DFT results

Q: What does rev-vdW-DF2 give for Hf3Se2 (space group I4/mmm)?
A: The single-layer E_vac − E_VBM (E_vac − EF for a metal) is 4.15 eV, the vacuum potential step across an isolated monolayer is 0.00 eV, the calculated band gap shift of the free-standing single layer relative to the bulk is 0.00 eV and the areal magnetization of an isolated monolayer is 0 μB per nm².